Simulation summary

With rev-vdW-DF2, we obtain for PtAl4Sn (space group P4/mmm, no. 123) (constrained to the PtAl4Ge lattice) a calculated E_gap of 0.00 eV. With HSEsol, we obtain for YCd4O(BO3)3 (space group Cm, no. 8) a calculated E_gap of 3.75 eV. With DFT-HSE06, we obtain for SrFeTeO6 (space group C2, no. 5) a calculated E_gap of 2.11 eV. Calculations on chalcopyrite InAlAs2 (space group I-42d) with GW (G₀W₀@r2SCAN) yield a calculated E_gap of 1.82 eV. With DFT-r2SCAN, we obtain for AgGaGeSiAs4 (space group I-4, no. 82) a calculated E_gap of 0.25 eV. With r2SCAN+D3(BJ), we obtain for orthorhombic silicon disulfide (shear strain of +1.8% between the [100] and [010] directions) a calculated E_gap of 3.14 eV. With r2SCAN+U+rVV10, we obtain for Tl4CoBr6 (space group Cc, no. 9) a calculated E_gap of 2.45 eV. Calculations on CaO4 (space group P2/m, no. 10) with DFT (LDA) yield a calculated E_gap of 0.00 eV. With DFT (LDA), we obtain for HfTaW2Si4C8 (space group Cm, no. 8) a calculated E_gap of 0.00 eV. With DFT-HSE06, we obtain for La2MoO4(SeO3)2 (space group P-1, no. 2) a calculated E_gap of 4.59 eV. Calculations on ordered Na0.5Li0.5BNH5 (space group P-1, no. 2) with DFT-HSE06 yield a calculated E_gap of 5.53 eV. With DD-r2SCANH, we obtain for Sc2InGaN4 (space group P3m1) a calculated E_gap of 2.65 eV.